Computed values

| crystal | space group | functional | result |
|---|---|---|---|
| Hg₂Br₃F | No. 12 | r²SCAN+rVV10 | distance to the convex hull 31 meV per atom; atomization energy per atom 1.93 eV atom⁻¹; D_calc 6.18 g/cm3; energy of formation including the spin-orbit interaction -0.782 eV atom⁻¹ |
| LiSbO2 | P21/c | r²SCAN+rVV10 | distance to the convex hull 7 meV per atom; atomization energy per atom 4.30 eV atom⁻¹; D_calc 4.51 g/cm3; energy of formation including the spin-orbit interaction -1.767 eV atom⁻¹ |
| ZnSb2O(PO4)2 | P212121 | DFT-r2SCAN | distance to the convex hull 43 meV per atom; atomization energy per atom 4.72 eV atom⁻¹; D_calc 4.15 g/cm3; energy of formation including the spin-orbit interaction -1.936 eV atom⁻¹ |
| thallium mercury ruthenium oxide TlHgRu₂O₈ | No. 12 | DFT-r2SCAN | distance to the convex hull 133 meV per atom; atomization energy per atom 3.90 eV atom⁻¹; D_calc 6.40 g/cm3; energy of formation including the spin-orbit interaction -0.721 eV atom⁻¹ |
| PbB₂S₄ | No. 66 | DFT-r2SCAN | distance to the convex hull 17 meV per atom; atomization energy per atom 4.41 eV atom⁻¹; D_calc 4.37 g/cm3; energy of formation including the spin-orbit interaction -0.513 eV atom⁻¹ |
| chromium tin fluoride CrSnF₄ | No. 109 | r²SCAN+U | distance to the convex hull 211 meV per atom; D_calc 4.37 g/cm3; energy of formation including the spin-orbit interaction -2.417 eV atom⁻¹ |
| Rb2BaZn2Se4 | C2/m | r²SCAN+rVV10 | distance to the convex hull 40 meV per atom; atomization energy per atom 3.38 eV atom⁻¹; D_calc 4.50 g/cm3 |
| lithium scandium titanium sulfide Li₃ScTi₂S₆ | No. 2 | DFT-r2SCAN | distance to the convex hull 21 meV per atom; atomization energy per atom 4.73 eV atom⁻¹; D_calc 2.91 g/cm3 |